DFT results

At the r2SCAN level, AlWV2 (P4/mmm, no. 123) shows an electrons per atom (filled shells, V 3d) of 3.9, a band centre from the Fermi level (filled shells, V 3d) of -1.88 eV, an electrons per atom (filled shells, W 5d) of 5.1, a band centre from the Fermi level (filled shells, W 5d) of -2.43 eV, an electrons per atom (filled shells, Al 3p) of 2.5 and a band centre from the Fermi level (filled shells, Al 3p) of -3.08 eV.
At the LDA level, Rb2P2SO5 (Imm2, no. 44) shows a hole mass (harmonic mean over directions) of 1.840 m_e.
At the r2SCAN+rVV10 shifted to the HSE06 gap level, C8H18Cl2N2O2Zn (P-1, no. 2) shows a refractive index at 589 nm (at 34° from a) of 1.60, a refractive index at 589 nm (at 51° from b) of 1.63 and a refractive index at 589 nm (at 43° from b) of 1.65.
According to r2SCAN, Rh3TiSc2 (Cmmm, no. 65) has a mean Bader basin volume (Sc) of 10.0 Å³, a mean Bader basin volume (Ti) of 9.8 Å³ and a mean Bader basin volume (Rh) of 22.0 Å³.
According to r2SCAN+rVV10, AgPSe3F6 (C2/m, no. 12) has a volume of 16.1 Å³ per atom.
At the r2SCAN+rVV10 level, a (0 1 0) slab of Pd2Ba3Sb4 (C2/m, no. 12) (Pd2Ba3Sb4 termination above Pd2Ba3Sb4) shows a work function of 3.46 eV.
At the HSEsol level, Cd10GdNaO8S4 (P1, no. 1) (remark: the magnetic order is undecided) shows a net magnetic moment of 0.29 μB per atom.
According to r2SCAN+U+rVV10, Mn5NiBr12 (C2/m, no. 12) has a nearest neighbours (Ni–Br) of 2.58 Å and a nearest neighbours (Mn–Br) of 2.68 Å.
At the WC level, WZr4 (I4/m, no. 87) shows a calculated band gap of 0.00 eV.
According to HSE06, AgLi4Cl5 (R-3m, no. 166) has a calculated smallest direct gap of 4.913 eV, a hole mass (harmonic mean over directions) of 2.345 m_e, a shear modulus (Hill average) of 15.78 GPa, a Young's modulus (Hill average) of 41.00 GPa, an elastic constant C11 of 55.55 GPa and an elastic constant C12 of 21.79 GPa.
At the r2SCAN+rVV10 with HSE06 band edges level, sulfur on the chlorine site (SCl) in ScOCl (Pmmn, no. 59) shows a unpaired electrons (charge +3) of 0.00, a unpaired electrons (charge +1) of 0.00, a unpaired electrons (charge 0) of 1 and a unpaired electrons (charge -1) of 0.00.
At the r2SCAN level, wurtzite-derived MgGeN2 shows a largest longitudinal e of 1.25 C/m², a largest longitudinal d of 6.1 pC/N, a largest shear d of 8.2 pC/N, a size of hydrostatic d of 0.6 pC/N, a largest longitudinal g of 64.5 mV m/N and a largest thickness coupling k2 of 6.1 %.
At the r2SCAN level, GaRbP4O12 (C2/m, no. 12) shows an energy above hull of 0.0 meV/atom, a cohesive energy of 5.19 eV/atom and a density of 2.95 g/cm³.
According to HSE06, AlBe3ScC3 (R3m, no. 160) has a calculated band gap of 1.23 eV.
According to r2SCAN with HSE06 band edges, Ho on Cu's site in KCuZrS3 (Cmcm) (in the growth that favours it most) (remark: further charges may be stable) has a formation energy with Fermi level at valence band top (charge +2) of 0.64 eV.
At the r2SCAN level, orthorhombic Nb2BaO6 (C2221, no. 20) shows a largest shear thickness coupling k2 of 0.1 %, a largest clamped film e31f of 0.23 C/m² and a largest harvesting figure of 0.2 GPa.
According to MACE-MPA-0 (machine-learned potential), Mo5ZrGe2 (P-4m2, no. 115) has a shear modulus (Hill average) of 91.11 GPa, a Young's modulus (Hill average) of 242.1 GPa, an elastic constant C11 of 418.3 GPa, an elastic constant C12 of 158.7 GPa, an elastic constant C13 of 152.2 GPa and an elastic constant C33 of 363.8 GPa.
According to r2SCAN, Cr3Co3B4 (Amm2) has a formation energy of -0.25 eV per atom.
At the r2SCAN level, an interstitial helium atom (He_i) in Zr3SiC (Cmcm, no. 63) (remark: in a cell of 20 atoms) shows a binding energy of one added He atom of -2.13 eV and a volume that one added He atom takes up of 2.4 Å³.
At the PBEsol level, Au2Zn3Ga3 (R32) shows a density of states within about 0.2 eV of the Fermi level of 0.195 states/eV per atom.
At the HSE06 level, Ru4WV5 (P4/mmm, no. 123) shows a bulk modulus of 283 GPa.
According to r2SCAN, SrAu10Sn (Pmmm) has a resistivity times mean free path along worst axis of 19.2 ×10⁻¹⁶ Ω m².
According to r2SCAN+rVV10, P4/mmm Ba2Nb5O9(001) on Pm-3m TbHg(100) has a work of separation of 2.76 J/m², a shortest distance across of 2.35 Å and a contact potential of -0.42 eV.
According to r2SCAN, Fe4Ni5 (Immm) has a states at the Fermi level per eV per atom of its element (Fe 3d) of 0.48 and a states at the Fermi level per eV per atom of its element (Ni 3d) of 0.66.
At the r2SCAN+U+rVV10 level, MnCs2Br2Cl4 (I4/mmm, no. 139) shows an energy above hull of 41 meV/atom and a density of 3.84 g/cm³.
According to r2SCAN, Au4Pd4NiTa (Cmmm, no. 65) has a bulk modulus of 176 GPa.
At the HSE06 level, Au6Tl4Se5 (P31m, no. 157) shows a calculated band gap of 1.29 eV.
According to HSE06, the zirconium–hydrogen complex (Zr_Hf–H_i) in HfO2 (Pca21, no. 29) has a binding energy (positive if they attract) (Fermi level at the host's own trapped hole's level) of 0.01 eV, a binding energy (positive if they attract) (Fermi level at mid-gap) of 0.01 eV and a binding energy (positive if they attract) (between neutral defects) of 0.13 eV.
At the r2SCAN+U level, Co3OF5 (P21, no. 4) shows a hole mass (along b) of 13 m_e.
At the r2SCAN level, Cr3CuSe5 (Pna21, no. 33) shows a formation energy of -0.69 eV per atom.
According to the study of a defect in DD-RSH-CAM (with r2SCAN's lattice and size correction), interstitial H in LiCa3SbO6 (R-3c) has a formation energy of interstitial H⁺ at the valence-band top, from H2 gas, by DD-RSH-CAM of -3.18 eV.
According to r2SCAN, a (1 0 0) slab of NaGeTe2 (P-1, no. 2) has a surface energy of 0.18 J/m².